Calculated properties

* strontium aluminate in R-3m, no. 166: r2SCAN net magnetic moment per formula unit 0.00 μB
* F6Pb2Zn in I4/mmm, no. 139: PBE0 net magnetic moment per formula unit 0.00 μB
* Co2Ni6Rh in C2/m, no. 12: r2SCAN net magnetic moment per formula unit 9.25 μB
* K2LiBAs2 in Cccm: r2SCAN+rVV10 net magnetic moment per formula unit 0.00 μB
* SrPdO3 in Pbca: r2SCAN+rVV10 net magnetic moment per formula unit 0.00 μB
* V2CrMnO6 in P21/m: r2SCAN (remark: another spin order may be lower) net magnetic moment per formula unit 11.0 μB
* AlInO2 in R-3m, no. 166: r2SCAN net magnetic moment per formula unit 0.00 μB
* Ba3V4Ag3 in Pmma: r2SCAN net magnetic moment per formula unit 0.04 μB
* BiBr2Ca in P-3m1, no. 164: r2SCAN+rVV10 net magnetic moment per formula unit 0.00 μB
* Hg3Pb7S10 in C2/m, no. 12: r2SCAN+rVV10 net magnetic moment per formula unit 0.00 μB
* rubidium hexafluorophosphate in R-3, no. 148: PBE net magnetic moment per formula unit 0.00 μB
* Na4Se3TeTi in Pnma, no. 62: r2SCAN+rVV10 net magnetic moment per formula unit 0.00 μB
* Y3Cu3O8 in Cm: r2SCAN net magnetic moment per formula unit 0.00 μB
* Fe2MnNi in R-3m, no. 166: vdW-DF-cx (remark: doubtful; another spin order may be lower) net magnetic moment per formula unit 2.21 μB
* CuCo2 in P-6m2: PBE (remark: another spin order may be lower) net magnetic moment per formula unit 3.26 μB
* Ag3NiPd in P2/m, no. 10: LDA net magnetic moment per formula unit 0.00 μB
* Fe2GeIn in Fm-3m, no. 225: PBEsol+SOC (remark: not the ground state) net magnetic moment per formula unit 3.02 μB
* Hg5O4S5 in I-4, no. 82: r2SCAN+rVV10 net magnetic moment per formula unit 0.00 μB
* Te2ZnZr6 in P-62m, no. 189: r2SCAN net magnetic moment per formula unit 0.00 μB
* trifluorosilane in C2/m, no. 12: r2SCAN+D4 net magnetic moment per formula unit 0.00 μB
* SbSe4V in P2/m, no. 10: PBE+D3(BJ) (remark: another spin order may be lower) net magnetic moment per formula unit 0.57 μB
* La6UO12 in R-3: r2SCAN net magnetic moment per formula unit 0.00 μB
* namansilite (MnNaO6Si2): PBEsol net magnetic moment per formula unit 4.0 μB
* Cr11LiO17 in R3m, no. 160: PBE+U (remark: another spin order may be lower) net magnetic moment per formula unit 33.00 μB